Within r²SCAN, In₅Pt₂La₄ (space group P2/m, monoclinic) is found to have an unscreened intraband plasma energy of 3.36 eV, an unscreened plasma energy (minimum over polarisation directions) of 2.84 eV, a position of the lowest plasmon resonance of 11.91 eV, a plasmonic quality factor −ε1/ε2 at 633 nm of 0.37, an absorptance averaged over the solar spectrum in the opaque limit of 39 % and a VLT (10 nm film) of 32 %.